Calculated properties

Pd3Au2Sb2 (space group C2/m); DFT (r2SCAN); states at the Fermi level per eV per atom of its element (Pd 4d): 0.17; states at the Fermi level per eV per atom of its element (Au 5d): 0.056; states at the Fermi level per eV per atom of its element (Sb 5s): 0.056; states at the Fermi level per eV per atom of its element (Sb 5p): 0.27
intermetallic Nb6Mo3Ru (space group P2_1/m); DFT (r2SCAN); states at the Fermi level per eV per atom of its element (Nb 4d): 0.47; states at the Fermi level per eV per atom of its element (Mo 4d): 0.53; states at the Fermi level per eV per atom of its element (Ru 4d): 0.38
Ba2NiRuO6 (barium nickel ruthenium oxide) (space group R-3m); r2SCAN+U; states at the Fermi level per eV per atom of its element (Ba 5d): 0.091; states at the Fermi level per eV per atom of its element (Ni 3d): 0.21; states at the Fermi level per eV per atom of its element (Ru 4d): 2.19; states at the Fermi level per eV per atom of its element (O 2p): 0.60
Fe2NiB (iron nickel boride) (space group I-4); DFT (r2SCAN); states at the Fermi level per eV per atom of its element (Fe 3d): 0.67; states at the Fermi level per eV per atom of its element (Ni 3d): 0.64; states at the Fermi level per eV per atom of its element (B 2p): 0.20
Ba2RhIrIn4 (space group Amm2); DFT (r2SCAN); states at the Fermi level per eV per atom of its element (Ba 5d): 0.30; states at the Fermi level per eV per atom of its element (Rh 4d): 0.41; states at the Fermi level per eV per atom of its element (Ir 5d): 0.46; states at the Fermi level per eV per atom of its element (In 5s): 0.043; states at the Fermi level per eV per atom of its element (In 5p): 0.42
Ag7PbF12 (silver lead fluoride) (space group Cm); DFT (r2SCAN); states at the Fermi level per eV per atom of its element (Ag 4d): 0.44; states at the Fermi level per eV per atom of its element (Pb 6s): 0.002; states at the Fermi level per eV per atom of its element (Pb 6p): 0.017; states at the Fermi level per eV per atom of its element (F 2p): 0.12
intermetallic Sc3PdSn3 (space group C2/m); DFT (r2SCAN); states at the Fermi level per eV per atom of its element (Sc 3d): 0.70; states at the Fermi level per eV per atom of its element (Pd 4d): 0.18; states at the Fermi level per eV per atom of its element (Sn 5s): 0.011; states at the Fermi level per eV per atom of its element (Sn 5p): 0.24
intermetallic Cu2Zn7Ga2 (space group C2/m); DFT (r2SCAN); states at the Fermi level per eV per atom of its element (Cu 3d): 0.089; states at the Fermi level per eV per atom of its element (Zn 3d): 0.007; states at the Fermi level per eV per atom of its element (Ga 4s): 0.11; states at the Fermi level per eV per atom of its element (Ga 4p): 0.30
Mo2AlGe3 (molybdenum aluminum germanide) (space group P1); DFT (r2SCAN); states at the Fermi level per eV per atom of its element (Mo 4d): 0.78; states at the Fermi level per eV per atom of its element (Al 3p): 0.043; states at the Fermi level per eV per atom of its element (Ge 4s): 0.010; states at the Fermi level per eV per atom of its element (Ge 4p): 0.046
ScNi12Sn3 (space group P4/mmm); DFT (r2SCAN); states at the Fermi level per eV per atom of its element (Sc 3d): 0.12; states at the Fermi level per eV per atom of its element (Ni 3d): 0.66; states at the Fermi level per eV per atom of its element (Sn 5s): 0.029; states at the Fermi level per eV per atom of its element (Sn 5p): 0.16
SrCu2 (space group I41/amd); DFT (r2SCAN); states at the Fermi level per eV per atom of its element (Sr 4d): 0.52; states at the Fermi level per eV per atom of its element (Cu 3d): 0.067
Co8Zn (space group I4/mmm); DFT (r2SCAN); states at the Fermi level per eV per atom of its element (Co 3d): 0.57; states at the Fermi level per eV per atom of its element (Zn 3d): 0.020